Simulation summary

[r2SCAN+rVV10] AlCrO2Cl2 (space group Pmm2): directionally averaged hole effective mass (harmonic mean) = 1.165 m_0, largest local magnetic moment (spin contribution) = 2.887 μB
[PBEsol] double perovskite O6Sr2TaY, under an applied pressure of 8 GPa (remark: doubtful): directionally averaged hole effective mass (harmonic mean) = 3.531 m_0
[TASK] AsPRh (space group No. 4) (remark: doubtful): directionally averaged hole effective mass (harmonic mean) = 0.449 m_0
[PBEsol] KLi4Rb3Te4 (space group No. 107), (001) in-plane biaxial strain of -1.5%, no out-of-plane cell relaxation (remark: doubtful): directionally averaged hole effective mass (harmonic mean) = 0.721 m_0
[r²SCAN] Al2Ba2O5 (space group No. 123), constrained to the Ba2Sc2O5 lattice (remark: doubtful): directionally averaged hole effective mass (harmonic mean) = 1.121 m_0
[PBEsol] NaGaSnS4 (space group I-4): directionally averaged hole effective mass (harmonic mean) = 0.993 m_0, G_Hill = 9.93 GPa, polycrystalline Young's modulus (Hill) = 25.79 GPa, elastic stiffness constant C11 = 42.37 GPa, elastic stiffness constant C12 = 12.01 GPa
[TASK] Kr (space group No. 229) (remark: doubtful): directionally averaged hole effective mass (harmonic mean) = 3.731 m_0
[mBJ] CdS3Se3Zn5 (space group No. 156): directionally averaged hole effective mass (harmonic mean) = 0.572 m_0
[r²SCAN] CdInGaTe2S2 (space group P1): directionally averaged hole effective mass (harmonic mean) = 0.322 m_0
[PBEsol] BrCs2FrI2 (space group No. 8) (remark: doubtful): directionally averaged hole effective mass (harmonic mean) = 1.456 m_0
[HSE06] AgAlGeSSe3 (space group No. 1) (remark: doubtful): directionally averaged hole effective mass (harmonic mean) = 1.147 m_0
[PBEsol] AuNaO2 (space group No. 63), uniaxial ε_[010] = +3%, ε⊥ = 0 (remark: doubtful): directionally averaged hole effective mass (harmonic mean) = 2.112 m_0, strain energy per atom = 4.218 meV per atom
[r2SCAN+rVV10] InMn2O7Y (space group No. 74): directionally averaged hole effective mass (harmonic mean) = 2.261 m_0, largest local magnetic moment (spin contribution) = 2.692 μB
[LDA] C16H10ZnN4S4 (space group No. 5), (010) in-plane biaxial strain of +2%, no out-of-plane cell relaxation: directionally averaged hole effective mass (harmonic mean) = 4.486 m_0
[r2SCAN+SOC] O3PbZr (space group No. 38), uniaxial ε_[001] = +1.5%, ε⊥ = 0: directionally averaged hole effective mass (harmonic mean) = 0.632 m_0, strain energy per atom = 1.782 meV per atom, applied uniaxial stress (σ > 0 for tension) = 2.535 GPa
[SCAN] AgKO2 (space group No. 47), -2% (001) biaxial strain: directionally averaged hole effective mass (harmonic mean) = 1.676 m_0, strain energy per atom = 6.057 meV per atom, average in-plane stress (tensile positive) = -2.877 GPa
[optPBE-vdW] B2C8HgN8 (space group No. 164) (remark: doubtful): directionally averaged hole effective mass (harmonic mean) = 3.438 m_0
[LAK] AtLaO (space group No. 129): directionally averaged hole effective mass (harmonic mean) = 0.644 m_0
[r²SCAN] SSe2Te3Zn6 (space group No. 38): directionally averaged hole effective mass (harmonic mean) = 0.262 m_0, energy difference ΔE with respect to the Pmm2 ordered configuration = 0.547 meV per atom
[HSE06] ilmenite-type ZnGeO3 (space group R-3), +2.25% shear strain between [0001] and [1-100] (remark: doubtful): directionally averaged hole effective mass (harmonic mean) = 2.328 m_0
[r²SCAN] AgCuSe4Y2 (space group No. 6), +1.2% (001) biaxial strain: directionally averaged hole effective mass (harmonic mean) = 0.544 m_0, strain energy per atom = 2.167 meV per atom, average in-plane stress (tensile positive) = 1.223 GPa
[SCAN+rVV10] Cs2SnTe4Zn2 (space group No. 12): directionally averaged hole effective mass (harmonic mean) = 0.776 m_0
[r2SCAN+rVV10] C6H14Fe2N4O4S2 (space group No. 2) (remark: doubtful): directionally averaged hole effective mass (harmonic mean) = 4.045 m_0
[PBEsol] LuOPZn (space group No. 166): directionally averaged hole effective mass (harmonic mean) = 0.339 m_0, G_Hill = 62.30 GPa, polycrystalline Young's modulus (Hill) = 158.0 GPa, elastic stiffness constant C11 = 205.3 GPa, elastic stiffness constant C12 = 82.64 GPa
[r2SCAN+D4] Cd3Bi2S2Cl8 (space group C2/m): directionally averaged hole effective mass (harmonic mean) = 1.801 m_0
[r2SCAN+D3(BJ)-ATM] Ba3P2Se8 (space group No. 166): directionally averaged hole effective mass (harmonic mean) = 0.547 m_0
[vdW-DF-cx] BaHf3O8Sr (space group No. 8) (remark: doubtful): directionally averaged hole effective mass (harmonic mean) = 3.395 m_0
[PBEsol+SOC] AgBr2K (space group No. 123), superlattice with a 1 + 1 repeat: directionally averaged hole effective mass (harmonic mean) = 0.669 m_0
[r²SCAN] CsLiSe2Zn (space group No. 119): directionally averaged hole effective mass (harmonic mean) = 0.634 m_0
[r²SCAN] Fr2LiNaSe2 (space group No. 115): directionally averaged hole effective mass (harmonic mean) = 1.107 m_0
[HISS] CsRbGeBrCl3 (space group Imm2): directionally averaged hole effective mass (harmonic mean) = 0.203 m_0, maximum phonon frequency at Γ (simulation cell) = 218.6 cm^-1
[r2SCAN+rVV10] GeSe2Sn (space group No. 6): directionally averaged hole effective mass (harmonic mean) = 0.333 m_0